Calculated properties

MoRh2Al (space group P4/mmm), neutral O interstitial, 32-atom cell / TM / density of states within about 0.4 eV of the Fermi energy: 0.462 states/eV per atom
orthorhombic Fe5Co3B8 (space group Pmm2, No. 25) / PBEsol / density of states within about 0.4 eV of the Fermi energy: 0.714 states/eV per atom / spin polarization ratio near the Fermi energy: -29.98 % / Voigt–Reuss–Hill shear modulus: 147.3 GPa / E_Hill: 381.8 GPa / maximum atom-resolved spin moment: 1.201 Bohr magnetons / polycrystalline Poisson's ratio ν (Hill average): 0.296
cubic InCr4CoSe8 (space group F-43m, No. 216), neutral copper in an interstitial position (Cu(i)), 28 atoms per supercell / PBEsol / density of states within about 0.4 eV of the Fermi energy: 0.440 states/eV per atom / spin polarization ratio near the Fermi energy: 70.35 % / total spin moment per cell: 20.47 Bohr magnetons / maximum atom-resolved spin moment: 2.943 Bohr magnetons
cubic Pd3Te4 (space group Fd-3m, No. 227), sulfur substituting for tellurium (STe), 3.12% S-doped / vdW-DF3-opt1 / density of states within about 0.4 eV of the Fermi energy: 0.557 states/eV per atom
tetragonal Zr4PtSi (space group P4/mcc, No. 124), neutral platinum self-interstitial (Pt(i)), 24 atoms per supercell / HSE06 / density of states within about 0.4 eV of the Fermi energy: 0.685 states/eV per atom
orthorhombic Ru2Si (space group Pnma, No. 62) / PBEsol / density of states within about 0.4 eV of the Fermi energy: 0.783 states/eV per atom
orthorhombic ThBi (space group Imma, No. 74) / PBEsol / density of states within about 0.4 eV of the Fermi energy: 0.993 states/eV per atom
orthorhombic Zr3Co4Si4 (space group Immm, No. 71), biaxial ε∥ = -2.4%, (001) plane / r2SCAN / density of states within about 0.4 eV of the Fermi energy: 0.612 states/eV per atom / direction-averaged in-plane stress σip (positive for tension): -10.24 GPa
hexagonal ordered Cu5Al0.5In0.5 (space group P-62m, No. 189), biaxial ε∥ = +1%, (0001) plane / PBEsol / density of states within about 0.4 eV of the Fermi energy: 0.286 states/eV per atom / E(ε) − E(0): 1.888 meV per atom / direction-averaged in-plane stress σip (positive for tension): 2.668 GPa
tetragonal Zr2RuPd (space group P4/mmm, No. 123), silver substituting for ruthenium (AgRu), 1 out of 8 / LDA / density of states within about 0.4 eV of the Fermi energy: 0.883 states/eV per atom
cubic RhPdCuIn (space group F-43m, No. 216), ruthenium substituting for rhodium (RuRh), 1 out of 8 / WC / density of states within about 0.4 eV of the Fermi energy: 0.486 states/eV per atom
monoclinic ordered Hf1.5Ti1.5Al (space group P21/m, No. 11), 2:2 superlattice / r2SCAN / density of states within about 0.4 eV of the Fermi energy: 0.839 states/eV per atom
trigonal SnGeTe3 (space group P-31m, No. 162), neutral antisite tellurium on the tin sublattice (TeSn), 30 atoms per supercell / rVV10 / density of states within about 0.4 eV of the Fermi energy: 0.371 states/eV per atom
hexagonal Pt2B (space group P63/mmc, No. 194), iridium substituting for platinum (IrPt), 1 out of 16 / HISS / density of states within about 0.4 eV of the Fermi energy: 0.356 states/eV per atom
tetragonal ScNb2Rh9 (space group P4/mmm, No. 123), platinum substituting for rhodium (PtRh) (site 4 of 4), 2.78% Pt-doped / r2SCAN+SOC / density of states within about 0.4 eV of the Fermi energy: 0.737 states/eV per atom
orthorhombic Ti3Nb3Al10 (space group Cmmm, No. 65), tantalum substituting for niobium (TaNb) (next to 12 Al), 1 out of 6 / PBEsol / density of states within about 0.4 eV of the Fermi energy: 0.540 states/eV per atom
tetragonal NbVF6 (space group I4/mmm, No. 139), biaxial ε∥ = +3%, (001) plane / PBEsol / density of states within about 0.4 eV of the Fermi energy: 0.493 states/eV per atom / ω_max(Γ) of the simulation cell: 549.8 cm⁻¹ / maximum atom-resolved spin moment: 2.054 Bohr magnetons / E(ε) − E(0): 20.68 meV per atom / direction-averaged in-plane stress σip (positive for tension): 6.493 GPa
tetragonal ZrRh5P (space group P4/mmm, No. 123), neutral rhodium vacancy (VRh) (12-fold site), 28 atoms per supercell / HSE06 / density of states within about 0.4 eV of the Fermi energy: 0.499 states/eV per atom
Ti5Al2N3 (space group R-3m), neutral Ti interstitial, 40-atom cell / OFR2 / density of states within about 0.4 eV of the Fermi energy: 0.489 states/eV per atom
monoclinic Sc3Te2S2 (space group C2/m, No. 12) / HISS / density of states within about 0.4 eV of the Fermi energy: 0.243 states/eV per atom
cubic chromium disulfide (space group Pa-3, No. 205) / r2SCAN / density of states within about 0.4 eV of the Fermi energy: 0.145 states/eV per atom / spin polarization ratio near the Fermi energy: 21.41 % / maximum atom-resolved spin moment: 2.658 Bohr magnetons
trigonal Ga12Al6O2N13As3 (space group P31m, No. 157), middle dopant–dopant configuration / PBEsol / density of states within about 0.4 eV of the Fermi energy: 0.116 states/eV per atom
trigonal AuAgCu6In4 (space group P3m1, No. 156) / PBEsol / density of states within about 0.4 eV of the Fermi energy: 0.237 states/eV per atom
cubic Ca6Mg2O (space group Fm-3m, No. 225), chlorine substituting for oxygen (ClO), 1 out of 4 / MS0 / density of states within about 0.4 eV of the Fermi energy: 0.621 states/eV per atom